Simulation summary

## Ba4N2HCl in R-3m, on the lattice of Sr4N2HCl
PET-MAD-S 1.6 (machine-learned potential) results
lowest zone-center optical phonon frequency (negative if imaginary): 45.97 cm^-1

## tetragonal ZrCu₂Pb₂ in I4/mmm, on the lattice of ZrCu2Ge2
MACE-MPA-0 (machine-learned potential) results
lowest zone-center optical phonon frequency (negative if imaginary): -58.81 cm^-1

## tetragonal Hg₂GeSiAs₄ in I4̄, -1% uniaxial strain along [001]
PBEsol results
lowest zone-center optical phonon frequency (negative if imaginary): 23.38 cm^-1

## Ni3C in R-3c, +2.4% biaxial strain in the (0001) plane, other dimensions held
HSE06 results
lowest zone-center optical phonon frequency (negative if imaginary): 129.4 cm^-1

## rhombohedral Be₂Zn₃Se₃Te₂ in R3m
r²SCAN results
lowest zone-center optical phonon frequency (negative if imaginary): 38.44 cm^-1

## cubic SnSe₂ in Pa3̄
HSE06 results
lowest zone-center optical phonon frequency (negative if imaginary): -56.38 cm^-1

## rhombohedral NbAl₅ in R32
HSEsol results
lowest zone-center optical phonon frequency (negative if imaginary): 159.1 cm^-1

## AlInGaBAs4 in Pm, at 1.5 GPa
HSE06 results
lowest zone-center optical phonon frequency (negative if imaginary): 60.65 cm^-1

## La3ZnIn2 in P4/mmm, +2.25% biaxial strain in the (001) plane
r²SCAN results
lowest zone-center optical phonon frequency (negative if imaginary): 57.85 cm^-1

## rhombohedral CdZn₄Se₄Te in R3m, at 1.5 GPa
CHGNet 0.3.0 (machine-learned potential) results
lowest zone-center optical phonon frequency (negative if imaginary): 18.43 cm^-1

## orthorhombic BaMgAg₂Al in Imm2
PBEsol results
lowest zone-center optical phonon frequency (negative if imaginary): 66.41 cm^-1

## hexagonal CaNi in P6₃/mmc
SevenNet-0 (machine-learned potential) results
lowest zone-center optical phonon frequency (negative if imaginary): 44.92 cm^-1

## Au2AgIn2Sn in P-4m2, -2.25% biaxial strain in the (001) plane
r²SCAN results
lowest zone-center optical phonon frequency (negative if imaginary): 38.62 cm^-1

## monoclinic PbGe₂F₆ in C2/m
r²SCAN results
lowest zone-center optical phonon frequency (negative if imaginary): 11.66 cm^-1
one-third of the trace of the high-frequency dielectric tensor: 3.003
mean long-wavelength refractive index: 1.733

## orthorhombic NbMo₂C₂N in Amm2
PET-OMat-S (machine-learned potential) results
lowest zone-center optical phonon frequency (negative if imaginary): 239.0 cm^-1

## cubic Ni₄SnSiO₈ in F4̄3m, at 4 GPa
SevenNet-l3i5 (machine-learned potential) results
lowest zone-center optical phonon frequency (negative if imaginary): 124.6 cm^-1